Crystal  Symmetry  System  Method  Remark  Result
SrIrP  P2<sub>1</sub>3  free carriers (electrons)  r²SCAN + spin-orbit coupling  The undoped crystal's own electrons and holes change the coefficient by 10 μV/K or more up to 10²¹ per cm³ at 300 K, up to 10²¹ at 600 K and up to 10²¹ at 900 K, and the second set's often at heavier doping and lower temperature too. Those values, of which some even have their sign reversed, hang on the overlap, and on giving electrons and holes the same relaxation time. r2SCAN can close a real gap. HSE06 gives these bands no gap  Seebeck coefficient S at T = 300 K and doping concentration 1e+18 cm⁻³ 3 μV K⁻¹; Seebeck coefficient S at T = 300 K and doping concentration 1e+19 cm⁻³ 3 μV K⁻¹; Seebeck coefficient S at T = 300 K and doping concentration 1e+20 cm⁻³ 3 μV K⁻¹; Seebeck coefficient S at T = 300 K and doping concentration 1e+21 cm⁻³ 3 μV K⁻¹
Pt<sub>2</sub>B  P6<sub>3</sub>/mmc  -  r²SCAN  -  worst-axis ρ<sub>0λ</sub> 10.2 ×10⁻¹⁶ Ω m²
HfCu<sub>4</sub>Be  R3m  -  r²SCAN  -  Cu–Be nearest-neighbor distance 2.31 Å; shortest Cu–Cu distance 2.38 Å; Hf–Cu nearest-neighbor distance 2.74 Å
4H-zinc(II) sulfide  -  Zn 2p3/2 core electrons  HSE  -  BE relative to the VBM 1017.88 eV
CoNiIr<sub>2</sub>  C2/m  -  r²SCAN + spin-orbit coupling  -  m<sub>orb</sub>(Co) for M ∥ [301] 0.103 Bohr magnetons; m<sub>orb</sub>(Ni) for M ∥ [301] 0.054 Bohr magnetons
Y<sub>3</sub>RuAg  C2/m  -  r²SCAN  -  Fermi-level DOS projected onto Y 4d orbitals (per eV per Y atom) 0.70; Fermi-level DOS projected onto Ru 4d orbitals (per eV per Ru atom) 0.24; Fermi-level DOS projected onto Ag 4d orbitals (per eV per Ag atom) 0.050
SrZnAsF  P4/nmm  free carriers (electrons)  r²SCAN + spin-orbit coupling  The undoped crystal's own electrons and holes change the coefficient by 10 μV/K or more up to 10¹⁸ per cm³ at 900 K, and the second set's often at heavier doping and lower temperature too. Those values hang on the gap, and on giving electrons and holes the same relaxation time. r2SCAN usually makes a gap too narrow. HSE06 gives these bands a gap of 1.42 eV  maximum power factor per unit relaxation time (PF/τ) at 300 K 4.5 ×10¹⁰ W/(m K² s); maximum power factor per unit relaxation time (PF/τ) at 600 K 11 ×10¹⁰ W/(m K² s); maximum power factor per unit relaxation time (PF/τ) at 900 K 17 ×10¹⁰ W/(m K² s)
LaAgGa<sub>3</sub>  I4mm  -  r²SCAN  -  real part of the relative permittivity at 633 nm -6.9; imaginary part of the dielectric function at 633 nm 26
Nd2AuP3  Pnma  -  r²SCAN  -  Fermi-level DOS projected onto Nd 5d orbitals (per eV per Nd atom) 0.089; Fermi-level DOS projected onto Au 5d orbitals (per eV per Au atom) 0.039; Fermi-level DOS projected onto P 3p orbitals (per eV per P atom) 0.090
BaRh<sub>4</sub>S<sub>8</sub>  C2/m  -  r²SCAN shifted to the HSE06 gap  -  refractive index at 589 nm in a direction 57° from the a axis 4.53; refractive index at 589 nm for light polarized along b 4.59; RI at 589 nm (18° from the c axis) 4.72
ZrNiAuAl  P-3m1  -  HSE  -  lowest optical phonon frequency at Γ (imaginary shown as negative) 90.16 1/cm
CaMg<sub>4</sub>Rh  Pmma  -  r²SCAN  -  avg. Bader charge (Ca) 1.28 e; avg. Bader charge (Mg) 0.82 e; avg. Bader charge (Rh) -4.57 e